{"compound": "tetragonal intermetallic La4Y5", "space_group": "I4/mmm, tetragonal", "method": "r2SCAN meta-GGA", "elastic constant (C11) [GPa]": 66.8, "elastic constant (C12) [GPa]": 1.4, "elastic constant (C13) [GPa]": 22.2, "elastic constant (C33) [GPa]": 49.7, "elastic constant (C44) [GPa]": 32.2, "elastic constant (C66) [GPa]": 10.4}
{"compound": "MnTh2N3", "space_group": "Immm", "method": "r2SCAN meta-GGA", "formation energy [eV per atom]": -1.56}
{"compound": "trigonal HfS6Se4Sn4", "space_group": "P3m1, trigonal", "system": "+1.5% (0001) biaxial strain, out-of-plane dimension fixed", "method": "PET-OMat-S+D3(BJ) (machine-learned potential)", "remark": "without LO-TO splitting", "highest zone-center phonon [cm⁻¹]": 334}
{"compound": "ScRuSi", "space_group": "P-62m", "method": "r2SCAN meta-GGA", "unscreened plasma energy of free electrons [eV]": 2.48, "least unscreened plasma energy over polarisations [eV]": 1.00, "lowest plasmon [eV]": 19.53, "sunlight absorbed by an opaque piece [%]": 46, "daylight through a 10 nm film [%]": 24, "width of hyperbolic range [eV]": 0.17}
{"compound": "cubic intermetallic ScFeRh2", "space_group": "Fm-3m, cubic", "method": "r2SCAN meta-GGA", "magnetic moment [μB per atom]": 1.15}
{"compound": "rhombohedral CrS3Si", "space_group": "R-3, rhombohedral", "method": "r2SCAN+rVV10", "layer thickness between outermost nuclei [Å]": 3.11, "layer strain when freed [%]": -0.2, "layer spacing in the crystal [Å]": 6.28, "shortest contact between layers [Å]": 3.71}
{"compound": "tetragonal intermetallic Hf2Ag3Au", "space_group": "P4mm, tetragonal", "method": "r2SCAN meta-GGA", "magnetic moment [μB per atom]": 0.00}
{"compound": "tetragonal As3In4P", "space_group": "I-42m, tetragonal", "method": "HSE06 hybrid DFT", "computed smallest direct gap [eV]": 0.605}